Q: What does r2SCAN+D4 give for C18H14O2Se2 [P-1, triclinic] (+3% biaxial strain in the (001) plane)?
A: The volume per atom is 11.1 A^3/atom.

Task: estimate the DFT (r2SCAN) result for CdRh5 [P4/mmm, tetragonal].
Answer: E_form 0.01 eV atom⁻¹

Q: What does DFT (r2SCAN) give for InCu2Y2 [P4/mbm, tetragonal]?
A: The superconducting pairing gap is 0.22 meV, the relative spread of the superconducting gap is 37 %, the λL is 62 nm, the coherence length is 240 nm, the Sommerfeld constant γ including the electron-phonon factor (1 + λ) is 16 mJ/(K² mol of formula units) and the spin-summed density of states at the Fermi energy is 0.85 per eV per atom.

Task: estimate the optB88-vdW result for CdSiN2 [I-42d] (+2.4% biaxial strain in the (001) plane).
Answer: volume per atom 12.3 A^3/atom